Computed values

Crystal	Symmetry	observed	Theory	Result
Na3YH2O2	R-3m	-	r2SCAN meta-GGA	mass density 2.83 g/cm^3; formation energy with respect to competing phases 29 meV/atom; cohesive energy (E_coh) 3.85 eV/atom
U2BN2	I4/mmm	-	r2SCAN meta-GGA	mass density 13.64 g/cm^3; cohesive energy (E_coh) 6.34 eV/atom; D(E_F) 0.938 per eV per atom
Pb(BF4)F	P-421m	-	r2SCAN meta-GGA	mass density 5.19 g/cm^3; cohesive energy (E_coh) 4.72 eV/atom
CoCaF6	No. 148	-	r²SCAN+U	mass density 3.38 g/cm^3; formation energy with respect to competing phases -31 meV/atom
Cu3AsS4	No. 31	density 4.4 g/cm³ (enargite, X-ray cell)	r2SCAN meta-GGA	mass density 4.52 g/cm^3; cohesive energy (E_coh) 3.58 eV/atom
NbSe4	No. 15	-	r2SCAN meta-GGA	mass density 5.21 g/cm^3; formation energy with respect to competing phases 44 meV/atom; cohesive energy (E_coh) 3.91 eV/atom; D(E_F) 0.24 per eV per atom
Co2ZrIn	Fm-3m	-	DFT (PBE)	mass density 8.70 g/cm^3; formation energy with respect to competing phases 8 meV/atom; cohesive energy (E_coh) 4.90 eV/atom; D(E_F) 0.40 per eV per atom
Cu3Cl4	No. 215	-	r2SCAN meta-GGA	mass density 3.77 g/cm^3; cohesive energy (E_coh) 3.10 eV/atom; D(E_F) 0.819 per eV per atom
Mg3Ga4S9	P-3m1	-	r²SCAN+rVV10	mass density 3.29 g/cm^3; formation energy with respect to competing phases 9 meV/atom; cohesive energy (E_coh) 3.98 eV/atom
Ca2AgZn	Fm-3m	-	r2SCAN meta-GGA	mass density 4.25 g/cm^3; formation energy with respect to competing phases 47 meV/atom; cohesive energy (E_coh) 2.37 eV/atom; D(E_F) 0.73 per eV per atom
AuCuRb2F8	No. 69	-	r2SCAN meta-GGA	mass density 4.45 g/cm^3; cohesive energy (E_coh) 3.37 eV/atom
AlOCl	No. 29	AlOCl (Pmmn): density 2.6 g/cm³ (powder, X-ray density, X-ray diffraction)	r²SCAN+rVV10	mass density 2.37 g/cm^3; formation energy with respect to competing phases 39 meV/atom; cohesive energy (E_coh) 5.29 eV/atom
InKS2	No. 122	-	r2SCAN meta-GGA	mass density 3.13 g/cm^3
Hf2Cs3F11	No. 139	-	r2SCAN meta-GGA	mass density 4.52 g/cm^3; formation energy with respect to competing phases 35 meV/atom; cohesive energy (E_coh) 5.28 eV/atom
Ni2Te	No. 129	-	DFT (PBE)	mass density 8.93 g/cm^3; formation energy with respect to competing phases 77 meV/atom; cohesive energy (E_coh) 4.04 eV/atom; D(E_F) 0.81 per eV per atom
InI	Cmcm	density 5.32 g/cm³ (orthorhombic, 298 K), cohesive energy 2.35 eV per atom	r²SCAN+rVV10	mass density 5.58 g/cm^3; formation energy with respect to competing phases -50 meV/atom; cohesive energy (E_coh) 2.57 eV/atom
AuCu5Si	No. 166	-	r2SCAN meta-GGA	mass density 9.76 g/cm^3; formation energy with respect to competing phases 170 meV/atom; cohesive energy (E_coh) 3.84 eV/atom; D(E_F) 0.28 per eV per atom
YbMgC3	C2/m	-	r2SCAN meta-GGA	mass density 5.73 g/cm^3; formation energy with respect to competing phases 30 meV/atom; cohesive energy (E_coh) 5.46 eV/atom; D(E_F) 0.19 per eV per atom
MnYRbF6	No. 216	-	r²SCAN+U	mass density 3.60 g/cm^3; formation energy with respect to competing phases 81 meV/atom
NHCl4	No. 2	-	r²SCAN+D3	mass density 1.94 g/cm^3
LuGdO3	No. 8	-	r2SCAN meta-GGA	mass density 9.23 g/cm^3; formation energy with respect to competing phases 25 meV/atom; cohesive energy (E_coh) 7.14 eV/atom
AuCu3-type YTl3	Pm-3m	-	r2SCAN meta-GGA	mass density 11.01 g/cm^3; formation energy with respect to competing phases -24 meV/atom; cohesive energy (E_coh) 2.89 eV/atom; D(E_F) 0.49 per eV per atom
Al9Ni5Li4	No. 164	-	DFT (PBEsol)	mass density 4.24 g/cm^3; D(E_F) 0.28 per eV per atom
TaOF3	No. 63	-	r²SCAN+rVV10	mass density 6.60 g/cm^3; formation energy with respect to competing phases -45 meV/atom; cohesive energy (E_coh) 6.21 eV/atom
AuNa3O	No. 221	-	r2SCAN meta-GGA	mass density 5.01 g/cm^3; formation energy with respect to competing phases 31 meV/atom; cohesive energy (E_coh) 2.82 eV/atom
NbCl4	No. 71	NbCl4 (monoclinic, C2/m): density 3.2 g/cm³ (298 K)	DFT (PBE)	mass density 2.46 g/cm^3; formation energy with respect to competing phases -11 meV/atom; cohesive energy (E_coh) 3.89 eV/atom
Ni4W	No. 87	-	DFT (PBE)	mass density 11.85 g/cm^3; formation energy with respect to competing phases -19 meV/atom; cohesive energy (E_coh) 5.60 eV/atom; D(E_F) 0.97 per eV per atom
CuRhRuNb	No. 99	-	r2SCAN meta-GGA	mass density 10.52 g/cm^3; mean nearest-neighbour (NN) spacing 2.625 Å; lattice constant a 3.163 Å; unit cell dimension c 5.684 Å; average nearest-neighbor distance at the 8-coordinate Cu site 2.615 Å
Rb4I3	I4/mmm	-	r²SCAN+rVV10	mass density 3.57 g/cm^3; formation energy with respect to competing phases 60 meV/atom; cohesive energy (E_coh) 2.50 eV/atom; D(E_F) 0.16 per eV per atom
Li2VP2	P-4m2	-	r2SCAN meta-GGA	mass density 2.40 g/cm^3; cohesive energy (E_coh) 3.43 eV/atom; D(E_F) 0.15 per eV per atom
LaRuSn	C2/m	-	r2SCAN meta-GGA	mass density 8.22 g/cm^3; formation energy with respect to competing phases -14 meV/atom; cohesive energy (E_coh) 5.12 eV/atom; D(E_F) 0.39 per eV per atom
A15 SnTa3	-	-	r2SCAN meta-GGA	mass density 14.82 g/cm^3; formation energy with respect to competing phases -16 meV/atom; cohesive energy (E_coh) 6.87 eV/atom; D(E_F) 1.21 per eV per atom